First-principles data

When cubic perovskite CdO3Ti in Pm-3m is calculated with MACE-MPA-0 (machine-learned potential), the conventional cell volume (Z = 1) is 58.90 Å³ and the volume per atom is 11.78 Å³.